Crystal, Functional, Remark, Result
Zn(0001) on top of ZrN(001), r2SCAN+rVV10, -, work of separation 1.60 J/m²; work of adhesion (at most twice the metal's surface energy) 1.15 J/m²; contact angle 0 degrees; spacing 2.59 Å
orthorhombic HfTe5(010) on top of cubic Ta(111), r2SCAN+rVV10, -, work of separation 2.50 J/m²; shortest distance across 2.70 Å; contact potential 0.66 eV
cubic Al(100) on top of monoclinic Ga2O3(100), r2SCAN+rVV10, this method failed a lab check: work of separation, work of separation 0.643 J/m²
cubic Lu2O3(110) on top of cubic BeSe(110), r2SCAN+rVV10, -, work of separation 1.92 J/m²; shortest distance across 1.54 Å; interface dipole -3.00 eV
trigonal SrZn2P2(0001) on top of cubic CaO(100), r2SCAN+rVV10, -, work of separation 0.969 J/m²; shortest distance across 2.09 Å; interface dipole 2.06 eV
cubic NbIr3(111) on top of hexagonal Sr(0001), r2SCAN+rVV10, -, work of separation 2.52 J/m²; shortest distance across 2.82 Å; contact potential 2.44 eV
hexagonal Mg(0001) on top of tetragonal Ba2HfS4(001), r2SCAN+rVV10, this method failed a lab check: work of separation, work of separation 0.596 J/m²
tetragonal TeO2(101) on top of tetragonal LaOF(001), r2SCAN+rVV10, -, work of separation 0.846 J/m²; shortest distance across 2.16 Å; interface dipole 0.222 eV